First-principles data

Calculations on BiF₅ (bismuth(V) fluoride) in I4/m with r²SCAN+rVV10 yield a static bulk modulus B0 of 22 GPa, a bulk modulus (0 K) of 20 GPa, a bulk modulus (300 K) of 13 GPa, an isobaric heat capacity at 300 K of 132.0 J/(mol K) and a heat capacity per unit mass at 300 K of 0.434 J g⁻¹ K⁻¹.